Co2Pt intermetallic (No. 139), (110) facet, 3.7 Å thick layer
functional: PBEsol+DMFT
electronic heat capacity coefficient: 130.56 mJ/(mol K²)

Co3Zn4 (R-3m)
functional: PBEsol+DMFT
electronic heat capacity coefficient: 144.62 mJ/(mol K²)

TaCrIr6 (P4/mmm)
functional: PBEsol+DMFT
electronic heat capacity coefficient: 34.984 mJ/(mol K²)

MnFe (P4/mmm)
functional: PBEsol+DMFT
electronic heat capacity coefficient: 11.602 mJ/(mol K²)

Y3Co2Ga intermetallic (No. 123), -2.25% equibiaxial strain in (001), other strain components zero
functional: PBEsol+DMFT
electronic heat capacity coefficient: 24.036 mJ/(mol K²)

Mn3Ir intermetallic (No. 221)
functional: PBEsol+DMFT
electronic heat capacity coefficient: 31.012 mJ/(mol K²)

Nb (No. 227)
functional: PBEsol+DMFT
electronic heat capacity coefficient: 2.458 mJ/(mol K²)
experiment: Nb (Im-3m): Sommerfeld coefficient = 7.8 mJ/(mol K²) (normal state, low-temperature specific heat)

V2Mo5 (C2/m)
functional: PBEsol+DMFT
electronic heat capacity coefficient: 10.689 mJ/(mol K²)